First-principles data

HSE06 run on CsVAs2S7 (space group C2) (remark: another spin order may be lower) finished: total spin moment per formula unit = 2.00 μB